{"formula": "Y2GeBr2", "sg": "R-3m", "xc": "r2SCAN+D3(BJ)", "average electron effective mass [m0]": 0.35}
{"formula": "TlUBr4", "sg": "C2/c", "xc": "r2SCAN+U", "300 K effective density of valence-band states NV [cm⁻³]": 3.5e+19, "E(VB) − E(VB−1) in the spin channel of the valence-band maximum [eV]": 0.10, "energy separation between the spin-up and spin-down valence-band maxima [eV]": 1.44}